Computed values

CoGeTe (Pbca), temperature: 600, bands: hse06, doping: 21
functional: r2SCAN's bands fitted to HSE06's (with spin-orbit coupling)
bandgap of the input band structure (HSE06 with spin-orbit coupling, negative if the bands overlap): 0.77 eV